Calculated properties

crystal & symmetry & method & result \\
\hline
MgAgBO$_{3}$ & #2 & GGA-PBEsol & unit-cell volume (Z = 2) 131.3 Å³; volume per atom 10.94 Å³ \\
Bi$_{4}$CuPd$_{3}$Sr$_{2}$ & #115 & r2SCAN meta-GGA & unit-cell volume 254.0 Å³; number of atoms in the cell 10; volume per atom 25.40 Å³ \\
Zr$_{3}$O & #182 & r2SCAN meta-GGA & unit-cell volume (8 atoms) 143.7 Å³ \\
MoW$_{4}$Ta & #6 & HSE12s+SOC & unit-cell volume (Z = 1) 96.21 Å³ \\
TiZrMo$_{2}$N$_{4}$ & #99 & GGA-PBEsol & unit-cell volume 81.71 Å³; number of formula units Z 1 \\
Rh$_{4}$MgSe$_{8}$ & #216 & GGA-PBEsol & unit-cell volume (Z = 4) 1133 Å³ \\
4H-ZnS & P63mc & CHGNet 0.3.0 (machine-learned potential) & unit-cell volume 161.9 Å³; number of formula units Z 4; volume per atom 20.24 Å³ \\
CuK$_{2}$P & #63 & r2SCAN meta-GGA & unit-cell volume (Z = 4) 416.2 Å³ \\
W2NbC3 & P-3m1 & r2SCAN+D3(BJ) & unit-cell volume 63.32 Å³; number of atoms in the cell 6; volume per atom 10.55 Å³ \\
Cu$_{2}$BiSbS$_{4}$ & #8 & r2SCAN+rVV10 & unit-cell volume 338.7 Å³; number of formula units Z 2 \\
CrCa$_{2}$O$_{4}$ & #64 & r2SCAN+U & unit-cell volume 324.8 Å³; number of atoms in the cell 28; volume per atom 11.60 Å³ \\
NbTaTi & #107 & r2SCAN-L & unit-cell volume (6 atoms) 106.8 Å³ \\
CuLa$_{2}$TlS$_{4}$ & #63 & r2SCAN+rVV10 & unit-cell volume (32 atoms) 818.9 Å³ \\
FeB-type YNi & Pnma & optB86b-vdW & unit-cell volume 157.6 Å³; number of formula units Z 4; volume per atom 19.70 Å³ \\
SnGaIn$_{4}$ & #123 & r2SCAN meta-GGA & unit-cell volume (Z = 1) 151.4 Å³ \\
AlB2-type magnesium diboride & - & GGA-PBE & unit-cell volume 28.86 Å³; number of formula units Z 1 \\
Mo$_{4}$Y$_{2}$BaO$_{16}$ & #15 & r2SCAN meta-GGA & unit-cell volume (Z = 4) 1273 Å³ \\
Zr$_{2}$TiS$_{2}$Se$_{4}$ & #12 & rVV10 & unit-cell volume 430.6 Å³; number of formula units Z 2; volume per atom 23.92 Å³ \\
Fr2SnAt2Cl2 & I4/mmm & r2SCAN+rVV10 & unit-cell volume 611.4 Å³; number of formula units Z 2; volume per atom 43.67 Å³ \\
InGdBa$_{2}$Se$_{5}$ & #36 & BLYP & unit-cell volume 1198 Å³; number of atoms in the cell 36 \\
Bi$_{2}$Na & #227 & PET-OMAD-S (machine-learned potential) & unit-cell volume 795.1 Å³; number of formula units Z 8 \\
SnSi$_{2}$CGe$_{2}$ & #156 & r2SCAN meta-GGA & unit-cell volume 116.8 Å³; number of atoms in the cell 6 \\
NiCoFe$_{8}$ & #156 & PET-OMat-S (machine-learned potential) & unit-cell volume (Z = 1) 103.8 Å³ \\
InTi$_{2}$N & #194 & GGA-PBEsol & unit-cell volume (8 atoms) 112.1 Å³ \\
VNi5Ge3 & P63/mcm & r2SCAN meta-GGA & unit-cell volume 215.1 Å³; number of atoms in the cell 18 \\
HgMg2SSe2 & P3m1 & DFT-LDA & unit-cell volume 150.1 Å³; number of formula units Z 1 \\
CuCo & #187 & GGA-PBEsol & unit-cell volume (2 atoms) 21.85 Å³; volume per atom 10.92 Å³ \\
MoV$_{4}$NbC$_{6}$ & #187 & PET-OMat-S (machine-learned potential) & unit-cell volume 118.0 Å³; number of formula units Z 1; volume per atom 9.837 Å³ \\
Ag$_{3}$LaO$_{4}$ & #223 & SevenNet-0 (machine-learned potential) & unit-cell volume 233.1 Å³; number of formula units Z 2 \\
Mo$_{2}$Ti$_{3}$C$_{5}$ & #12 & GGA-PBEsol & unit-cell volume 198.3 Å³; number of formula units Z 2 \\
MgSiO3 & R-3c & MACE-MPA-0+D3(BJ) (machine-learned potential) & unit-cell volume (hexagonal axes) 317.7 Å³; number of formula units Z 6; volume per atom 10.59 Å³ \\
Ti$_{7}$Ir & #69 & r2SCAN meta-GGA & unit-cell volume (32 atoms) 529.6 Å³ \\